First-principles data

zinc-blende ZnS [F-43m] was studied in LDA, where its unit cell volume (8 atoms) equals 149.6 Å³ and its volume per atom equals 18.71 Å³.

Within r²SCAN, ScHfN2 [I41/amd] is found to have a conventional cell volume of 182.6 Å³ and a number of formula units Z of 4.

Within LDA, MgCdCu2 [Fm-3m] is found to have a volume of the conventional unit cell of 232.4 Å³, a number of atoms in the cell of 16 and a volume per atom of 14.52 Å³.

Within r²SCAN, ZrB3 [P-31m] is found to have a conventional cell volume (72 atoms) of 697.7 Å³.

Within revTPSS, orthorhombic SiP [Cmc21] is found to have a volume of the unit cell of 1057 Å³ and a number of formula units Z of 24.

Within PBE, TaNb2Si6 [C222] is found to have a cell volume V (Z = 2) of 265.0 Å³.

Within r2SCAN50, Na2HgSnS3Te [Cm] is found to have a volume of the conventional unit cell (Z = 2) of 438.7 Å³ and a volume per atom of 27.42 Å³.

Sc2Cu2Sn [P4/mbm] was studied in N12, where its unit cell volume equals 174.9 Å³ and its number of atoms in the cell equals 10.

Ca2SnMg2Se5 [I4mm] was studied in PBEsol, where its conventional cell volume equals 476.8 Å³ and its number of atoms in the cell equals 20.

Ba3ZnN2O [P4/mmm] was studied in WC, where its unit-cell volume equals 151.6 Å³, its number of formula units Z equals 1 and its volume per atom equals 21.65 Å³.

Ba4Mn2Fe2O9 [C2] was studied in r²SCAN, where its unit cell volume (Z = 2) equals 521.2 Å³.

TlMo4O6 [P4/mbm] was studied in r²SCAN, where its unit cell volume (Z = 2) equals 273.7 Å³ and its volume per atom equals 12.44 Å³.

Sr2Nb5O9 [P4/mmm] was studied in r²SCAN, where its volume of the unit cell equals 207.4 Å³ and its number of formula units Z equals 1.

Within r2SCAN+D3(BJ)-ATM, Zr2CuSi4 [Cmcm] is found to have a unit cell volume of 442.7 Å³, a number of formula units Z of 4 and a volume per atom of 15.81 Å³.

Within r2SCANh, TlHgCl3 [Pnma] is found to have a cell volume of 571.2 Å³ and a number of atoms in the cell of 20.

Y4Mg4ON2Se5BrF [P-1] was studied in r2SCAN+rVV10, where its cell volume V (36 atoms) equals 687.6 Å³.

C14H10Br4FeS9 [P-1] was studied in BEEF-vdW, where its volume of the unit cell equals 1380 Å³ and its number of atoms in the cell equals 76.

Sr2Fe2O7 [Fd-3m] was studied in r²SCAN, where its volume of the conventional unit cell (88 atoms) equals 1047 Å³.

Within PBEsol, GaAlSbAs [Pmm2] is found to have a cell volume V of 103.3 Å³, a number of formula units Z of 1 and a volume per atom of 25.81 Å³.

Within r²SCAN, Ca2ZnWN4 [Pmn21] is found to have a cell volume V of 241.8 Å³ and a number of formula units Z of 2.

Hg2Zn3S2Te3 [Imm2] was studied in SevenNet-0 (machine-learned potential), where its unit-cell volume equals 564.7 Å³ and its number of formula units Z equals 2.

corderoite (Hg3S2Cl2) [I213] was studied in PBE+D3(BJ), where its cell volume equals 700.0 Å³ and its number of formula units Z equals 4.

Within PBEsol, Ag5NI2 [R-3m] is found to have a cell volume (hexagonal axes) of 516.0 Å³, a number of atoms in the cell of 24 and a volume per atom of 21.50 Å³.

Within LDA, bismuth indate (BiInO3) [Pnma] is found to have a volume of the conventional unit cell (Z = 4) of 270.1 Å³.

Within r²SCAN, FeRh3Sb8 [P2/m] is found to have a conventional cell volume (12 atoms) of 266.3 Å³.

Within PBEsol, Cs2In2As2O [C2/m] is found to have a unit cell volume (Z = 2) of 407.9 Å³ and a volume per atom of 29.14 Å³.

Within rigid-ion Morse (force field), SnGeSi6O16 [C2/m] is found to have a volume of the conventional unit cell of 426.6 Å³ and a number of formula units Z of 2.

Within r²SCAN, Y3MnS6 [Cmc21] is found to have a unit cell volume (Z = 4) of 916.4 Å³ and a volume per atom of 22.91 Å³.

LaYSeTe [R3m] was studied in r²SCAN, where its volume of the conventional unit cell (hexagonal axes, 12 atoms) equals 346.8 Å³.

AuInO2 [R-3m] was studied in SevenNet-0 (machine-learned potential), where its cell volume (hexagonal axes, Z = 3) equals 184.9 Å³ and its volume per atom equals 15.41 Å³.

Within PBE, bismuth phosphate (BiPO4) [I41/amd] is found to have a volume of the conventional unit cell (Z = 4) of 325.2 Å³ and a volume per atom of 13.55 Å³.

Within r²SCAN, Hf6Co16Si7 [Fm-3m] is found to have a unit cell volume of 1443 Å³ and a number of formula units Z of 4.